- hexagonal BaLiSb (P6_3/mmc): r²SCAN, harmonic S_vib(298 K, r2SCAN) 119.4 J/(mol K), r2SCAN minimum phonon frequency ω_min over cell-doubling modes (< 0 if imaginary) 40 cm-1, maximum Γ-point phonon frequency ω_max (r²SCAN, no non-analytic term correction) 325 cm-1, avg. phonon freq. (DFT, r2SCAN) 150 cm-1, r2SCAN-calculated energy of zero-point motion 27.9 meV/atom, most negative vibrational frequency with the r2SCAN meta-GGA (0 if all frequencies are real) 0 cm-1
- vacancy-ordered double perovskite Cs2I6Te: r²SCAN+rVV10, harmonic S_vib(298 K, r2SCAN) 524.7 J/(mol K), r2SCAN minimum phonon frequency ω_min over cell-doubling modes (< 0 if imaginary) 17 cm-1, maximum Γ-point phonon frequency ω_max (r²SCAN, no non-analytic term correction) 160 cm-1, avg. phonon freq. (DFT, r2SCAN) 66 cm-1, r2SCAN-calculated energy of zero-point motion 12.2 meV/atom, band-edge frequency ratio f_upper/f_lower of the first phononic bandgap calculated with r2SCAN (1 if no gap exists) 1.5
- hexagonal AuBaSb (P6_3/mmc): r²SCAN+rVV10, harmonic S_vib(298 K, r2SCAN) 147.3 J/(mol K), r2SCAN minimum phonon frequency ω_min over cell-doubling modes (< 0 if imaginary) 31 cm-1, maximum Γ-point phonon frequency ω_max (r²SCAN, no non-analytic term correction) 137 cm-1, avg. phonon freq. (DFT, r2SCAN) 87 cm-1, r2SCAN-calculated energy of zero-point motion 16.2 meV/atom, band-edge frequency ratio f_upper/f_lower of the first phononic bandgap calculated with r2SCAN (1 if no gap exists) 1.12
- cubic H3NiYb (Pm-3m): r²SCAN, harmonic S_vib(298 K, r2SCAN) 85.0 J/(mol K), r2SCAN minimum phonon frequency ω_min over cell-doubling modes (< 0 if imaginary) 73 cm-1, maximum Γ-point phonon frequency ω_max (r²SCAN, no non-analytic term correction) 1180 cm-1, avg. phonon freq. (DFT, r2SCAN) 607 cm-1, r2SCAN-calculated energy of zero-point motion 113.0 meV/atom, most negative vibrational frequency with the r2SCAN meta-GGA (0 if all frequencies are real) 0 cm-1
- tetragonal LiNSr (P4_2/mmc): r²SCAN, harmonic S_vib(298 K, r2SCAN) 69.9 J/(mol K), r2SCAN minimum phonon frequency ω_min over cell-doubling modes (< 0 if imaginary) 55 cm-1, maximum Γ-point phonon frequency ω_max (r²SCAN, no non-analytic term correction) 609 cm-1, avg. phonon freq. (DFT, r2SCAN) 290 cm-1, r2SCAN-calculated energy of zero-point motion 54.0 meV/atom, most negative vibrational frequency with the r2SCAN meta-GGA (0 if all frequencies are real) 0 cm-1
- Ca3CoScO6 (R-3c): r²SCAN, harmonic S_vib(298 K, r2SCAN) 191 J/(mol K), r2SCAN minimum phonon frequency ω_min over cell-doubling modes (< 0 if imaginary) 102 cm-1, maximum Γ-point phonon frequency ω_max (r²SCAN, no non-analytic term correction) 643 cm-1, avg. phonon freq. (DFT, r2SCAN) 352 cm-1, r2SCAN-calculated energy of zero-point motion 65.5 meV/atom, most negative vibrational frequency with the r2SCAN meta-GGA (0 if all frequencies are real) 0 cm-1
- tetragonal Ca3F16Li8Mg (P4mm): r²SCAN, harmonic S_vib(298 K, r2SCAN) 563 J/(mol K), r2SCAN minimum phonon frequency ω_min over cell-doubling modes (< 0 if imaginary) 14 cm-1, maximum Γ-point phonon frequency ω_max (r²SCAN, no non-analytic term correction) 633 cm-1, avg. phonon freq. (DFT, r2SCAN) 307 cm-1, r2SCAN-calculated energy of zero-point motion 57.2 meV/atom, most negative vibrational frequency with the r2SCAN meta-GGA (0 if all frequencies are real) 0 cm-1
- rhombohedral NaS2Sc (R-3m): r²SCAN, harmonic S_vib(298 K, r2SCAN) 109.2 J/(mol K), r2SCAN minimum phonon frequency ω_min over cell-doubling modes (< 0 if imaginary) 65 cm-1, maximum Γ-point phonon frequency ω_max (r²SCAN, no non-analytic term correction) 345 cm-1, avg. phonon freq. (DFT, r2SCAN) 210 cm-1, r2SCAN-calculated energy of zero-point motion 39.0 meV/atom, most negative vibrational frequency with the r2SCAN meta-GGA (0 if all frequencies are real) 0 cm-1
- stannite Cu2GeHgS4 (I-42m): r²SCAN, harmonic S_vib(298 K, r2SCAN) 270.4 J/(mol K), r2SCAN minimum phonon frequency ω_min over cell-doubling modes (< 0 if imaginary) 36 cm-1, maximum Γ-point phonon frequency ω_max (r²SCAN, no non-analytic term correction) 373 cm-1, avg. phonon freq. (DFT, r2SCAN) 192 cm-1, r2SCAN-calculated energy of zero-point motion 35.7 meV/atom, most negative vibrational frequency with the r2SCAN meta-GGA (0 if all frequencies are real) 0 cm-1
- trigonal AsBaHHg (P3m1): r²SCAN, harmonic S_vib(298 K, r2SCAN) 147.6 J/(mol K), r2SCAN minimum phonon frequency ω_min over cell-doubling modes (< 0 if imaginary) 35 cm-1, maximum Γ-point phonon frequency ω_max (r²SCAN, no non-analytic term correction) 965 cm-1, avg. phonon freq. (DFT, r2SCAN) 278 cm-1, r2SCAN-calculated energy of zero-point motion 51.7 meV/atom, most negative vibrational frequency with the r2SCAN meta-GGA (0 if all frequencies are real) 0 cm-1
- monoclinic B2NiW (P2_1/m): r²SCAN, harmonic S_vib(298 K, r2SCAN) 81.2 J/(mol K), r2SCAN minimum phonon frequency ω_min over cell-doubling modes (< 0 if imaginary) 56 cm-1, maximum Γ-point phonon frequency ω_max (r²SCAN, no non-analytic term correction) 847 cm-1, avg. phonon freq. (DFT, r2SCAN) 376 cm-1, r2SCAN-calculated energy of zero-point motion 70.0 meV/atom, most negative vibrational frequency with the r2SCAN meta-GGA (0 if all frequencies are real) 0 cm-1
- tetragonal AsCuMg (P4/nmm): r²SCAN, harmonic S_vib(298 K, r2SCAN) 106.2 J/(mol K), r2SCAN minimum phonon frequency ω_min over cell-doubling modes (< 0 if imaginary) 48 cm-1, maximum Γ-point phonon frequency ω_max (r²SCAN, no non-analytic term correction) 258 cm-1, avg. phonon freq. (DFT, r2SCAN) 155 cm-1, r2SCAN-calculated energy of zero-point motion 28.9 meV/atom, most negative vibrational frequency with the r2SCAN meta-GGA (0 if all frequencies are real) 0 cm-1